Computed values

With r2SCAN, we obtain for Co1 Ir1 (space group I4_1/amd) a N(EF) of 0.95 per eV per atom.
Calculations on C4 Os1 Sc3 (space group Immm) with r2SCAN yield a N(EF) of 0.28 per eV per atom.
With r2SCAN+rVV10, we obtain for Ga1 Mn1 Sr2 Te5 (space group Cmc2_1) a N(EF) of 0.16 per eV per atom.
Calculations on C1 N1 S1 Ti3 (space group P-3m1) with r2SCAN yield a N(EF) of 0.42 per eV per atom.
Calculations on Mg3In (space group Pmmm) with r2SCAN yield a N(EF) of 0.35 per eV per atom.
Calculations on Co1 Fe1 Y1 (space group Imma) with r2SCAN yield a N(EF) of 0.51 per eV per atom.
Calculations on Au6 Zn1 Zr2 (space group C2/m) with r2SCAN yield a N(EF) of 0.35 per eV per atom.
Calculations on Ge2 La4 Pd1 (space group I-42d) with r2SCAN yield a N(EF) of 0.84 per eV per atom.
With r2SCAN, we obtain for CeEuV2O8 (space group I-4m2) a N(EF) of 0.89 per eV per atom.
Calculations on Co1 Ni1 Pd4 (space group C2/m) with r2SCAN yield a N(EF) of 0.62 per eV per atom.
With r2SCAN, we obtain for Au3 Cu2 Pt1 (space group C2/m) a N(EF) of 0.30 per eV per atom.
Calculations on Ag1 Pd3 Zr8 (space group P4/mmm) with r2SCAN yield a N(EF) of 0.56 per eV per atom.